compound  space group  functional  remark  net magnetic moment [μB/formula unit]
tetragonal Er2CuAl  P4/mmm  r2SCAN+rVV10  4f moments left out  0.00
monoclinic Ni2ZrO4  P2/c  r2SCAN+U  the magnetic order is undecided  0.80
SrNiSb  Pnma  r²SCAN  -  0.00
monoclinic OsSbO4  C2/c  r²SCAN  -  0.00
rhombohedral ScZrN2  R-3m  r²SCAN  -  0.00
Sb2TeSe2  R3m  r2SCAN+rVV10  -  0.00
monoclinic ScCr3Se4S2  C2/m  r2SCAN+rVV10  -  0.00
tetragonal CrNi5  P4/mmm  r2SCAN+rVV10  doubtful; another spin order may be lower  3.43
tetragonal MnAl2B2  P4/mbm  HSE06  another spin order may be lower  2.66
cubic CoNi  Fd-3m  r²SCAN  -  2.5
rhombohedral Cu2Al3GaO8  R-3m  r²SCAN  another spin order may be lower  2.00
monoclinic W2OF8  P2/c  r2SCAN+U+rVV10  -  0.00
trigonal Zr4Mn6InGa  P-3m1  r²SCAN  -  0.00
Co4Nb2O9  P-3c1  r2SCANh  in its own antiferromagnetic order  0.00
cubic Fe2CoPd  Fm-3m  r²SCAN  -  8.59
FeOs2O6  P42/mnm  r2SCAN+U  -  0.00